Compound & Symmetry & Functional & Result \\
\hline
Ni$_6$ZrHf & P6$_3$/mmc, #194 & r2SCAN meta-GGA & energy above the ground-state hull 5 meV per atom; crystal binding energy relative to isolated atoms 5.46 eV per atom; density of states at the Fermi level 0.16 per eV per atom; band-structure Sommerfeld coefficient γ$_{band}$ 3.12 mJ/(mol K²); density 10.17 g/cm^3; formation enthalpy with spin-orbit coupling -0.469 eV per atom \\
NbPdPt & Imm2 & r2SCAN meta-GGA & energy above the ground-state hull 24 meV per atom; crystal binding energy relative to isolated atoms 6.03 eV per atom; density of states at the Fermi level 0.58 per eV per atom; band-structure Sommerfeld coefficient γ$_{band}$ 4.11 mJ/(mol K²); density 13.92 g/cm^3; formation enthalpy with spin-orbit coupling -0.618 eV per atom \\
Zn$_4$Cu$_3$Ca$_2$ & Fmmm, #69 & r2SCAN meta-GGA & energy above the ground-state hull 72 meV per atom; crystal binding energy relative to isolated atoms 2.58 eV per atom; density of states at the Fermi level 0.40 per eV per atom; band-structure Sommerfeld coefficient γ$_{band}$ 8.37 mJ/(mol K²); density 5.82 g/cm^3 \\
IrMnSi & Pnma, #62 & r2SCAN meta-GGA & energy above the ground-state hull 0.0 meV per atom; crystal binding energy relative to isolated atoms 5.72 eV per atom; density of states at the Fermi level 0.05 per eV per atom; band-structure Sommerfeld coefficient γ$_{band}$ 0.36 mJ/(mol K²); density 10.72 g/cm^3; formation enthalpy with spin-orbit coupling -0.702 eV per atom \\
double perovskite Sr2MgOsO6 & - & r2SCAN meta-GGA & energy above the ground-state hull 0.0 meV per atom; crystal binding energy relative to isolated atoms 5.52 eV per atom; density of states at the Fermi level 0.34 per eV per atom; band-structure Sommerfeld coefficient γ$_{band}$ 8.1 mJ/(mol K²); density 6.61 g/cm^3; formation enthalpy with spin-orbit coupling -2.476 eV per atom \\
ZnIr$_2$Mg$_3$Y$_3$ & P-62m, #189 & r2SCAN meta-GGA & energy above the ground-state hull 26 meV per atom; crystal binding energy relative to isolated atoms 4.25 eV per atom; density of states at the Fermi level 0.54 per eV per atom; band-structure Sommerfeld coefficient γ$_{band}$ 11.52 mJ/(mol K²); density 6.95 g/cm^3; formation enthalpy with spin-orbit coupling -0.544 eV per atom \\
LiCePa2Se4 & P2/m & r2SCAN meta-GGA & energy above the ground-state hull 28 meV per atom; crystal binding energy relative to isolated atoms 5.17 eV per atom; density of states at the Fermi level 0.53 per eV per atom; band-structure Sommerfeld coefficient γ$_{band}$ 10.00 mJ/(mol K²); density 7.75 g/cm^3; formation enthalpy with spin-orbit coupling -1.606 eV per atom \\
Ir$_2$Mg$_4$La & P4$_2$/mnm, #136 & r2SCAN meta-GGA & energy above the ground-state hull 43 meV per atom; crystal binding energy relative to isolated atoms 4.01 eV per atom; density of states at the Fermi level 0.33 per eV per atom; band-structure Sommerfeld coefficient γ$_{band}$ 5.39 mJ/(mol K²); density 7.23 g/cm^3; formation enthalpy with spin-orbit coupling -0.419 eV per atom \\